PBE gives the Cd₅HgSe₃Te₃(010) surface in Cm, No. 8 (20.0 Å film) a surface ionization energy of 5.21 eV.